* V3CP in Pnma: r2SCAN calculated band-gap energy 0.00 eV
* Cd3 S4 Sn1 in P4/mmm: HISS calculated band-gap energy 0.00 eV
* YSc2GaN4 in Pm: HSE06 calculated band-gap energy 2.83 eV
* Ag2 Se1 in Pnma: HSE06 calculated band-gap energy 0.31 eV [experiment: Ag2 Se1 (P212121): band gap 0.07 eV (approximate)]